DFT results

Formula; Space group; Functional; ωp [eV]; RMS Fermi velocity [×10⁵ m/s]; ρ0 × λ [×10⁻¹⁶ Ω m²]; ωp,min [eV]; Highest plasma frequency ωp in any direction [eV]; ρλ along the most favorable axis [×10⁻¹⁶ Ω m²]
Ti₆CuSb₂; No. 189; r²SCAN; 2.36; 2.24; 20.8; 1.22; 3.70; 8.77
Zr₂MnFe₃; No. 166; r²SCAN; 3.05; 3.95; 22.1; 2.93; 3.11; 21.2
germanium ditelluride (GeTe₂); No. 72; r²SCAN+rVV10; 1.04; 3.39; 178; 0.97; 1.11; 169
TaMoTe4; Pmn21; r²SCAN+rVV10; 2.26; 3.71; 37.6; 1.28; 3.16; 21.1